{"compound": "trigonal Al2Si2Sr", "space_group": "P-3m1, no. 164", "method": "PBE", "unit cell volume (Z = 1) [Å³]": 114.3, "volume per atom [Å³]": 22.86}
{"compound": "monoclinic ordered HfGe0.5Si0.5O4", "space_group": "C2, no. 5", "method": "PBE", "unit cell volume [Å³]": 570.1, "number of atoms in the cell": 24, "volume per atom [Å³]": 23.76}
{"compound": "Pt2FeGa", "space_group": "I4/mmm", "method": "r²SCAN", "unit cell volume [Å³]": 114.0, "number of formula units Z": 2}
{"compound": "rhombohedral CdHg6S7", "space_group": "R3m, no. 160", "method": "PBEsol", "unit cell volume (hexagonal axes, Z = 3) [Å³]": 1061}
{"compound": "SnGeSi4", "space_group": "Imm2", "method": "PET-OMAD-S (machine-learned potential)", "unit cell volume [Å³]": 270.5, "number of atoms in the cell": 12}
{"compound": "monoclinic B3GaN2P2", "space_group": "Pm, no. 6", "method": "PBEsol", "unit cell volume (Z = 1) [Å³]": 94.52}
{"compound": "monoclinic Cl4KMnNa", "space_group": "P2_1/m, no. 11", "method": "r2SCAN+U+rVV10", "unit cell volume [Å³]": 372.8, "number of atoms in the cell": 14, "volume per atom [Å³]": 26.63}
{"compound": "Pd6Ge2P", "space_group": "P-62m", "method": "r²SCAN", "unit cell volume (9 atoms) [Å³]": 132.1, "volume per atom [Å³]": 14.68}